Simulation summary

Within MACE-MPA-0 (machine-learned potential), MnFe6 [C2/m] is found to have a unit cell volume of 150.9 Å³ and a number of atoms in the cell of 14.
Within r²SCAN+rVV10, Bi$_7$LaSe$_{12}$ [P2$_1$/m, #11] is found to have a unit cell volume (40 atoms) of 1128 Å³.
Zn$_3$Cu$_2$La [P6/mmm, #191] was studied in DFT-r2SCAN, where its unit cell volume equals 100.9 Å³ and its number of atoms in the cell equals 6.
HgPbSeTe [R3m, #160] was studied in PET-OMat-S (machine-learned potential), where its unit cell volume (hexagonal axes) equals 471.3 Å³ and its number of atoms in the cell equals 12.